| crystal | symmetry | theory | result |
|---|---|---|---|
| Y11Ag4In9 | Cmmm | r2SCAN meta-GGA | 5p-projected electron count per In site in the occupied bands 2.4; occupied In 5p band center relative to the Fermi level -2.18 eV |
| NiRh3B3 | R-3 | r2SCAN meta-GGA | 3d-projected electron count per Ni site in the occupied bands 8.8; occupied Ni 3d band center relative to the Fermi level -2.56 eV; 4d-projected electron count per Rh site in the occupied bands 8.1; occupied Rh 4d band center relative to the Fermi level -3.44 eV; 2p-projected electron count per B site in the occupied bands 2.4; occupied B 2p band center relative to the Fermi level -5.27 eV |
| Zr4PtCu | Cmmm, #65 | r2SCAN meta-GGA | 4d-projected electron count per Zr site in the occupied bands 3.1; occupied Zr 4d band center relative to the Fermi level -1.84 eV; 5d-projected electron count per Pt site in the occupied bands 8.9; occupied Pt 5d band center relative to the Fermi level -4.21 eV; 3d-projected electron count per Cu site in the occupied bands 9.7; occupied Cu 3d band center relative to the Fermi level -3.38 eV |
| Ca4ScTe5 | I4/mmm, #139 | r2SCAN+rVV10 | 3d-projected electron count per Sc site in the occupied bands 1.8; occupied Sc 3d band center relative to the Fermi level -2.54 eV; 5s-projected electron count per Te site in the occupied bands 1.8; occupied Te 5s band center relative to the Fermi level -12.21 eV; 5p-projected electron count per Te site in the occupied bands 5.3; occupied Te 5p band center relative to the Fermi level -3.78 eV |